DFT results

We ran r²SCAN+D4 on Ag4Ta7(AsF6)F42 (space group P1) (remark: the magnetic order is undecided) and found that its magnetic moment is 4.00 μB/formula unit.
When monoclinic gadolinium dicarbide (GdC2) (space group No. 15) is calculated with AM05+U (remark: another spin order may be lower), the magnetic moment is 7.04 μB/formula unit.
When cubic perovskite strontium ferrate(IV) is calculated with DFT-r2SCAN, the magnetic moment is 3.92 μB/formula unit.
We ran DFT (LDA) on tetragonal Pt2CoFe2 (space group No. 107) (remark: another spin order may be lower) and found that its magnetic moment is 7.83 μB/formula unit.
We ran DFT-r2SCAN on orthorhombic Ga2Cr3Ta3 (space group No. 25) (remark: doubtful) and found that its magnetic moment is 0.34 μB/formula unit.
We ran DFT-r2SCAN on monoclinic VKB2O6 (space group No. 9) and found that its magnetic moment is 0.00 μB/formula unit.
When HfRh (space group Pm-3m) is calculated with DFT-HSE06, the magnetic moment is 0.00 μB/formula unit.
We ran DFT-r2SCAN on triclinic Ru15CuY16O48 (space group No. 2) (remark: the magnetic order is undecided) and found that its magnetic moment is 17.00 μB/formula unit.
When cubic AlRuY2O6 (space group No. 225) is calculated with DFT-PBEsol, the magnetic moment is 0.00 μB/formula unit.
We ran r²SCAN+rVV10 on GaSiO3 (space group P-31m) and found that its magnetic moment is 0.00 μB/formula unit.
We ran r²SCAN+rVV10 on tetragonal vanadium pentoxide (V2O5) (space group No. 85) and found that its magnetic moment is 0.00 μB/formula unit.
When tetragonal Ag5Rh (space group No. 123) is calculated with DFT-HSE06 (remark: another spin order may be lower), the magnetic moment is 1.22 μB/formula unit.
We ran DFT-r2SCAN on cubic Sn7Rh3 (space group No. 229) and found that its magnetic moment is 0.00 μB/formula unit.
When Ag2NiGeS4 (space group I-4) is calculated with DFT-PBEsol (remark: another spin order may be lower), the magnetic moment is 1.33 μB/formula unit.
When rhombohedral VHf2S6 (space group No. 148) is calculated with rMGGAC (remark: another spin order may be lower), the magnetic moment is 1.01 μB/formula unit.
When tetragonal GaCuSi2P4 (space group No. 121) is calculated with DFT-r2SCAN, the magnetic moment is 0.00 μB/formula unit.